Computed values

With r2SCAN+rVV10, we obtain for HfF<sub>4</sub> (hafnium tetrafluoride) (P2<sub>1</sub>/c) a magnetic moment of 0.00 μB/formula unit. Calculations on V<sub>2</sub>Fe<sub>12</sub>Ni<sub>9</sub>B<sub>6</sub> (Fm-3m) with DFT-PBE (remark: another spin order may be lower) yield a magnetic moment of 17.86 μB per formula unit. Calculations on CdCo(AsO4)(OH) (Pnma) with r2SCAN+U yield a net magnetic moment per f.u. of 0.00 μB. Calculations on Mg<sub>2</sub>Ru<sub>2</sub>Ge (P4/mbm) with DFT-r2SCAN yield a magnetic moment of 0.6 μB per formula unit. Calculations on Rb<sub>2</sub>TiTeO<sub>6</sub> (R3) with DFT-HSE06 yield a magnetic moment of 0.00 μB/formula unit. Calculations on HgPO3Br (P2_1) with r2SCAN+rVV10 yield a magnetic moment of 0.00 μB/formula unit. With DFT-r2SCAN, we obtain for KNaAmF<sub>6</sub> (P-1) a magnetic moment per formula unit of 5.00 μB. With DFT-HSE06, we obtain for Be<sub>3</sub>Al<sub>4</sub>O<sub>9</sub> (P1) a total spin moment of 0.00 μB/formula unit. With r2SCAN+D4, we obtain for CuAuH<sub>2</sub>S<sub>2</sub> (P2/c) a magnetic moment of 0.00 μB/formula unit. Calculations on CdVO3 (P-1) with r2SCAN+U yield a net magnetic moment of 1.0 μB per formula unit. Calculations on LaPtSb (P63mc) with DFT-r2SCAN yield a magnetic moment per formula unit of 0.00 μB. Calculations on InGaO3 (Ibca) with DFT-r2SCAN yield a magnetic moment of 0.00 μB/formula unit. Calculations on FeO (iron(II) oxide) (I-4m2) with HSEsol yield a magnetic moment of 0.00 μB per formula unit. With DFT-r2SCAN, we obtain for WGe<sub>2</sub> (tungsten digermanide) (P6<sub>2</sub>22) a magnetic moment per formula unit of 0.00 μB. Calculations on MnFePdNi<sub>9</sub> (P4mm) with DFT-r2SCAN (remark: another spin order may be lower) yield a net magnetic moment per f.u. of 13.20 μB. With DFT-r2SCAN, we obtain for BaIr<sub>2</sub>O<sub>6</sub> (R3) a magnetic moment of 0.00 μB per formula unit. With DFT-PBEsol, we obtain for V<sub>4</sub>GeSn<sub>3</sub> (P-43m) (remark: not the ground state) a total spin moment of 4.21 μB/formula unit. Calculations on (S4N4)(SF2)4 (I-4) with r2SCAN+D4 yield a total spin moment of 0.00 μB per formula unit. With r2SCAN+U, we obtain for Ni<sub>16</sub>Si<sub>7</sub>PoO<sub>32</sub> (P-43m) a net moment per formula unit of 0.00 μB. With HSE06+D3, we obtain for Ca5In2Sb6 (Pbam) a total magnetic moment per formula unit of 0.00 μB. Calculations on Au<sub>2</sub>Be (I4/mcm) with DFT-PBE yield a net moment of 0.00 μB/formula unit. Calculations on CuGaO<sub>3</sub> (R-3) with DFT-r2SCAN yield a magnetic moment of 0.00 μB/formula unit. With DFT (LDA), we obtain for La<sub>2</sub>RuVO<sub>6</sub> (P4/mmm) (remark: doubtful; another spin order may be lower) a total spin moment per formula unit of 0.87 μB. With DFT-PBE, we obtain for CsVOS<sub>2</sub> (Pbcm) a total spin moment of 0.00 μB/formula unit.